Simulation summary

Formula & Symmetry & Theory & Average volume per atom [Å³/atom] \\
\hline
Hf4Nb2N5 & #166 & r2SCAN & 12 \\
CsAs3O5 & #14 & r²SCAN+rVV10 & 19 \\
Li2Mo3Te7I6 & P3 & r²SCAN+D4 & 37 \\
Be7Se4S3 & #173 & HSEsol & 16 \\
Ca2MgN & #166 & r²SCAN+rVV10 & 24 \\
Nb8C7 & #225 & r2SCAN & 12 \\
half-Heusler NbRuSb & - & LDA & 19 \\
SrPtRh2O6 & #15 & r2SCAN & 14 \\